{"formula": "AgCs5Br4", "sg": "#139", "xc": "r2SCAN+rVV10 shifted to the HSE06 gap", "calculated onset above band gap [eV]": 0.00, "onset of direct absorption at 10 per μm [eV]": 2.97, "direct absorption at 589 nm [per μm]": 6.6, "efficiency of an ideal solar cell 0.5 μm thick by direct absorption [%]": 24.2}
{"formula": "SnThIn2Te4", "sg": "#10", "xc": "r2SCAN+rVV10 shifted to the HSE06 gap", "calculated onset above band gap [eV]": 0.63, "onset of direct absorption at 10 per μm [eV]": 1.63, "direct absorption at 589 nm [per μm]": 33, "efficiency of an ideal solar cell 0.5 μm thick by direct absorption [%]": 12.2}
{"formula": "PdYbF6", "sg": "#148", "xc": "r2SCAN shifted to the HSE06 gap", "calculated onset above band gap [eV]": 0.15, "onset of direct absorption at 10 per μm [eV]": 2.64, "direct absorption at 589 nm [per μm]": 0.00, "efficiency of an ideal solar cell 0.5 μm thick by direct absorption [%]": 10.2}
{"formula": "Pd2LaH3", "sg": "#9", "xc": "r2SCAN shifted to the HSE06 gap", "calculated onset above band gap [eV]": 0.09, "onset of direct absorption at 10 per μm [eV]": 1.64, "direct absorption at 589 nm [per μm]": 36, "efficiency of an ideal solar cell 0.5 μm thick by direct absorption [%]": 29.2}
{"formula": "ordered W0.5Mo0.5Se2", "sg": "#35", "xc": "r2SCAN+rVV10 shifted to the HSE06 gap", "calculated onset above band gap [eV]": 0.40, "onset of direct absorption at 10 per μm [eV]": 2.01, "direct absorption at 589 nm [per μm]": 13, "efficiency of an ideal solar cell 0.5 μm thick by direct absorption [%]": 18.8}
{"formula": "C4H12N6O4S2", "sg": "#15", "xc": "r2SCAN+rVV10 shifted to the HSE06 gap", "calculated onset above band gap [eV]": 0.16, "onset of direct absorption at 10 per μm [eV]": 3.21, "direct absorption at 589 nm [per μm]": 0.00, "efficiency of an ideal solar cell 0.5 μm thick by direct absorption [%]": 2.6}
{"formula": "BiTlSeCl2", "sg": "#63", "xc": "r2SCAN+rVV10 shifted to the HSE06 gap", "calculated onset above band gap [eV]": 0.11, "onset of direct absorption at 10 per μm [eV]": 1.39, "efficiency of an ideal solar cell 0.5 μm thick by direct absorption [%]": 29.2}
{"formula": "CaBi2O4", "sg": "Imma", "xc": "r2SCAN shifted to the HSE06 gap", "calculated onset above band gap [eV]": 0.40, "onset of direct absorption at 10 per μm [eV]": 3.13, "direct absorption at 589 nm [per μm]": 0.00, "efficiency of an ideal solar cell 0.5 μm thick by direct absorption [%]": 6.6}
{"formula": "TiY4O4Se4", "sg": "#12", "xc": "r2SCAN shifted to the HSE06 gap", "calculated onset above band gap [eV]": 0.12, "onset of direct absorption at 10 per μm [eV]": 1.54, "efficiency of an ideal solar cell 0.5 μm thick by direct absorption [%]": 29.2}
{"formula": "Bi4RuBr2", "sg": "#12", "xc": "r2SCAN+rVV10 shifted to the HSE06 gap", "calculated onset above band gap [eV]": 0.39, "onset of direct absorption at 10 per μm [eV]": 1.78, "direct absorption at 589 nm [per μm]": 21, "efficiency of an ideal solar cell 0.5 μm thick by direct absorption [%]": 22.4}
{"formula": "WTe2", "sg": "#187", "xc": "r2SCAN shifted to the HSE06 gap + SOC", "calculated onset above band gap [eV]": 0.07, "onset of direct absorption at 10 per μm [eV]": 1.76, "direct absorption at 589 nm [per μm]": 22, "efficiency of an ideal solar cell 0.5 μm thick by direct absorption [%]": 30.7}
{"formula": "Cs2Li2P2Se6", "sg": "C2/m", "xc": "r2SCAN+rVV10 shifted to the HSE06 gap", "calculated onset above band gap [eV]": 0.55, "onset of direct absorption at 10 per μm [eV]": 3.69, "direct absorption at 589 nm [per μm]": 0.00, "efficiency of an ideal solar cell 0.5 μm thick by direct absorption [%]": 6.8}
{"formula": "RbNaMg2Sb2", "sg": "P4mm", "xc": "r2SCAN+rVV10 shifted to the HSE06 gap", "calculated onset above band gap [eV]": 0.09, "onset of direct absorption at 10 per μm [eV]": 2.63, "direct absorption at 589 nm [per μm]": 3.6, "efficiency of an ideal solar cell 0.5 μm thick by direct absorption [%]": 27.3}
{"formula": "IrH2F6", "sg": "#14", "xc": "r2SCAN+rVV10 shifted to the HSE06 gap", "calculated onset above band gap [eV]": 0.00, "direct absorption at 589 nm [per μm]": 0.00, "efficiency of an ideal solar cell 0.5 μm thick by direct absorption [%]": 8.7}
{"formula": "MnCe2BaS5", "sg": "#140", "xc": "r2SCAN shifted to the HSE06 gap", "calculated onset above band gap [eV]": 0.14, "onset of direct absorption at 10 per μm [eV]": 3.58, "direct absorption at 589 nm [per μm]": 0.00, "efficiency of an ideal solar cell 0.5 μm thick by direct absorption [%]": 15.1}
{"formula": "Pb3Se2I2", "sg": "C2/m", "xc": "r2SCAN shifted to the HSE06 gap + SOC", "calculated onset above band gap [eV]": 0.06, "onset of direct absorption at 10 per μm [eV]": 1.89, "direct absorption at 589 nm [per μm]": 18, "efficiency of an ideal solar cell 0.5 μm thick by direct absorption [%]": 30.6}
{"formula": "PbSr3Se4", "sg": "#47", "xc": "r2SCAN shifted to the HSE06 gap + SOC", "calculated onset above band gap [eV]": 0.05, "onset of direct absorption at 10 per μm [eV]": 2.21, "direct absorption at 589 nm [per μm]": 2.2, "efficiency of an ideal solar cell 0.5 μm thick by direct absorption [%]": 21.7}
{"formula": "Gd2GeBr2", "sg": "#164", "xc": "r2SCAN+rVV10 shifted to the HSE06 gap", "calculated onset above band gap [eV]": 0.30, "onset of direct absorption at 10 per μm [eV]": 0.89, "direct absorption at 589 nm [per μm]": 19, "efficiency of an ideal solar cell 0.5 μm thick by direct absorption [%]": 11.6}
{"formula": "PtCoLiS4", "sg": "#74", "xc": "r2SCAN shifted to the HSE06 gap", "calculated onset above band gap [eV]": 0.61, "onset of direct absorption at 10 per μm [eV]": 2.55, "direct absorption at 589 nm [per μm]": 0.00, "efficiency of an ideal solar cell 0.5 μm thick by direct absorption [%]": 12.7}
{"formula": "CaGe2VO6", "sg": "#15", "xc": "r2SCAN+U shifted to the HSE06 gap", "calculated onset above band gap [eV]": 0.34, "onset of direct absorption at 10 per μm [eV]": 5.43, "direct absorption at 589 nm [per μm]": 1.6, "efficiency of an ideal solar cell 0.5 μm thick by direct absorption [%]": 20.7}
{"formula": "YNaAt4", "sg": "#10", "xc": "r2SCAN shifted to the HSE06 gap + SOC", "calculated onset above band gap [eV]": 0.17, "onset of direct absorption at 10 per μm [eV]": 3.19, "direct absorption at 589 nm [per μm]": 1.2, "efficiency of an ideal solar cell 0.5 μm thick by direct absorption [%]": 17.1}
{"formula": "GdSrLiSe3", "sg": "#12", "xc": "r2SCAN+rVV10 shifted to the HSE06 gap", "calculated onset above band gap [eV]": 0.53, "onset of direct absorption at 10 per μm [eV]": 3.21, "direct absorption at 589 nm [per μm]": 0.00, "efficiency of an ideal solar cell 0.5 μm thick by direct absorption [%]": 8.3}
{"formula": "Cs2Ni2PaS4", "sg": "C2/m", "xc": "r2SCAN shifted to the HSE06 gap", "calculated onset above band gap [eV]": 0.01, "onset of direct absorption at 10 per μm [eV]": 0.92, "direct absorption at 589 nm [per μm]": 22, "efficiency of an ideal solar cell 0.5 μm thick by direct absorption [%]": 28.6}
{"formula": "BiLiSe2", "sg": "#166", "xc": "r2SCAN shifted to the HSE06 gap", "calculated onset above band gap [eV]": 0.45, "onset of direct absorption at 10 per μm [eV]": 2.49, "direct absorption at 589 nm [per μm]": 1.3, "efficiency of an ideal solar cell 0.5 μm thick by direct absorption [%]": 20.6}
{"formula": "KAuThSe3", "sg": "Cmcm", "xc": "r2SCAN+rVV10 shifted to the HSE06 gap", "calculated onset above band gap [eV]": 0.18, "onset of direct absorption at 10 per μm [eV]": 3.20, "direct absorption at 589 nm [per μm]": 0.00, "efficiency of an ideal solar cell 0.5 μm thick by direct absorption [%]": 10.9}
{"formula": "NiP3O9", "sg": "#56", "xc": "r2SCAN+U shifted to the HSE06 gap", "calculated onset above band gap [eV]": 0.30, "onset of direct absorption at 10 per μm [eV]": 2.30, "direct absorption at 589 nm [per μm]": 0.66, "efficiency of an ideal solar cell 0.5 μm thick by direct absorption [%]": 16.8}
{"formula": "HfYb2H8", "sg": "#44", "xc": "r2SCAN shifted to the HSE06 gap", "calculated onset above band gap [eV]": 0.41, "onset of direct absorption at 10 per μm [eV]": 1.60, "direct absorption at 589 nm [per μm]": 53, "efficiency of an ideal solar cell 0.5 μm thick by direct absorption [%]": 20.7}
{"formula": "Y3Mg2VS8", "sg": "R-3m", "xc": "r2SCAN shifted to the HSE06 gap", "calculated onset above band gap [eV]": 0.21, "onset of direct absorption at 10 per μm [eV]": 4.06, "direct absorption at 589 nm [per μm]": 0.00, "efficiency of an ideal solar cell 0.5 μm thick by direct absorption [%]": 12.6}
{"formula": "TlAsO4", "sg": "#63", "xc": "r2SCAN shifted to the HSE06 gap", "calculated onset above band gap [eV]": 1.04, "onset of direct absorption at 10 per μm [eV]": 4.04, "direct absorption at 589 nm [per μm]": 0.00, "efficiency of an ideal solar cell 0.5 μm thick by direct absorption [%]": 6.1}
{"formula": "Ti3Ba3O8", "sg": "#2", "xc": "r2SCAN+U shifted to the HSE06 gap", "calculated onset above band gap [eV]": 0.52, "onset of direct absorption at 10 per μm [eV]": 1.41, "direct absorption at 589 nm [per μm]": 17, "efficiency of an ideal solar cell 0.5 μm thick by direct absorption [%]": 16.2}
{"formula": "PaOBr", "sg": "#12", "xc": "r2SCAN+rVV10 shifted to the HSE06 gap", "calculated onset above band gap [eV]": 0.00, "onset of direct absorption at 10 per μm [eV]": 1.09, "direct absorption at 589 nm [per μm]": 40, "efficiency of an ideal solar cell 0.5 μm thick by direct absorption [%]": 31.9}
{"formula": "Cs2SeCl2F4", "sg": "#139", "xc": "r2SCAN+rVV10 shifted to the HSE06 gap", "calculated onset above band gap [eV]": 0.01, "onset of direct absorption at 10 per μm [eV]": 3.48, "direct absorption at 589 nm [per μm]": 0.00, "efficiency of an ideal solar cell 0.5 μm thick by direct absorption [%]": 1.4}